vdW-DF3-opt2 predicts that orthorhombic iron ditelluride has a unit cell volume (Z = 2) of 125.9 Å³.